hexagonal lithium sulfide [P6$_{3}$/mmc] / r²SCAN / unit cell volume (6 atoms): 93.49 Å³
tetragonal Fe1 Rh2 Zr3 [P4/mmm] / r²SCAN / unit-cell volume: 103.7 Å³ / number of formula units Z: 1
trigonal Mg1 Te2 Zn1 [P3m1] / GGA-PBEsol / volume of the conventional unit cell: 122.6 Å³ / number of formula units Z: 1
monoclinic Al2 As2 Ga7 In1 Sb8 [Pm] / PET-OMat-S+D3(BJ) (machine-learned potential) / volume of the conventional unit cell: 565.4 Å³ / number of formula units Z: 1
orthorhombic CmRhAl [Pnma] / r²SCAN / unit cell volume: 234.6 Å³ / number of atoms in the cell: 12
NbMoRu6 [P4/mmm] / rev-vdW-DF2 / volume of the conventional unit cell (8 atoms): 114.4 Å³ / volume per atom: 14.30 Å³
Pt5AlSn [P4/mmm] / r²SCAN / unit cell volume: 117.0 Å³ / number of atoms in the cell: 7 / volume per atom: 16.71 Å³
CaV2Se4 [C2/m] / PET-OMat-S (machine-learned potential) / unit cell volume (Z = 2): 323.1 Å³
rhombohedral Rh1 Sc2 Zn16 [R3m] / r²SCAN / unit cell volume (hexagonal axes, 57 atoms): 846.4 Å³
LaRh2PtB [P4/mmm] / OFR2 / cell volume (Z = 1): 78.23 Å³
NaCdP [P63mc] / GGA-PBEsol / volume of the unit cell: 150.2 Å³ / number of formula units Z: 2 / volume per atom: 25.03 Å³
cubic As1 Sc4 Se3 [Pm$\bar{3}$m] / r²SCAN / conventional cell volume: 162.7 Å³ / number of atoms in the cell: 8
orthorhombic Np1 S3 Ti1 [Pnma] / r²SCAN / unit cell volume (Z = 4): 386.2 Å³
monoclinic Cd3 Hg1 S1 Se2 Te1 [Cm] / DFT-LDA / unit cell volume: 440.2 Å³ / number of atoms in the cell: 16 / volume per atom: 27.51 Å³
Al2B6N5P3 [P3m1] / GFN1-xTB (tight binding) / cell volume (16 atoms): 155.0 Å³ / volume per atom: 9.690 Å³
monoclinic Cd1 Nb2 S7 Zn1 [C2] / GGA-PBE / unit-cell volume (Z = 2): 541.9 Å³